NiPt2Ti (space group P4/mmm, No. 123); DFT-PBEsol; volume of the conventional unit cell: 54.78 Å³; number of atoms in the cell: 4
Sr2Ni2CoFeN4 (space group P-1); DFT (r2SCAN); volume of the conventional unit cell: 304.8 Å³; number of formula units Z: 2
InZn2LiO4 (space group I-42m, No. 121); MACE-MPA-0 (machine-learned potential); volume of the conventional unit cell: 205.4 Å³; number of formula units Z: 2; volume per atom: 12.84 Å³
breithauptite (nickel antimonide) (space group P63/mmc, No. 194); DFT (r2SCAN); volume of the conventional unit cell: 68.48 Å³; number of formula units Z: 2
Fe2Sb2PS (space group Pm); PET-OMat-S (machine-learned potential); volume of the conventional unit cell (6 atoms): 101.2 Å³
PtSrAs (space group P63/mmc, No. 194); PET-OMAD-S (machine-learned potential); volume of the conventional unit cell: 139.3 Å³; number of atoms in the cell: 6
half-Heusler MgLiAs; PET-OMAD-S (machine-learned potential); volume of the conventional unit cell (12 atoms): 232.8 Å³
YCdRbBr5Cl (space group P1, No. 1); PET-MAD-S 1.6 (machine-learned potential); volume of the conventional unit cell: 334.6 Å³; number of atoms in the cell: 9